DFT results

At the DFT (PBEsol) level, YCo2GeAs (Fmm2) (remark: another spin order may be lower) shows a net moment per formula unit of 1.14 μB.

According to PBE0, calcite LuBO3 has a magnetic moment of 0.00 μB/formula unit.

At the DFT (PBE) level, europium vanadium bromide (Eu2VBr6) (#148) shows a total spin moment per formula unit of 17.00 μB.

According to r2SCAN meta-GGA, lithium nickel zirconium fluoride (LiNiZr2F11) (#12) (remark: another spin order may be lower) has a total magnetic moment of 2.00 μB/formula unit.

According to HSE06 hybrid DFT, Ca2Nb2O7 (P21) has a net moment of 0.00 μB/formula unit.

At the rev-vdW-DF2 level, Cs3YF6 (I4/mmm) shows a total magnetic moment per formula unit of 0.00 μB.

According to r2SCAN meta-GGA, lithium beryllium silicide (Li2Be3Si) (#149) has a total moment μ_tot of 0.00 μB per formula unit.

According to DFT (PBEsol), tungsten chromium nitride (WCrN2) (#164) has a total magnetic moment per formula unit of 0.00 μB.

According to r2SCAN+rVV10, Sc3N2S (#164) has a net moment per formula unit of 0.00 μB.

According to optB86b-vdW, yttrium copper scandium oxide (YCu2ScO4) (#166) has a magnetic moment per formula unit of 0.00 μB.

At the r2SCAN meta-GGA level, TiCoGe (P-62m) (remark: doubtful: it relaxed to a cell whose proportions differ from the given one's by over 8%; other calculations of this phase find no net moment) shows a total moment μ_tot of 1.57 μB per formula unit.

According to r2SCAN+rVV10, CsSc3Te4 (R-3m) has a magnetic moment per formula unit of 0.00 μB.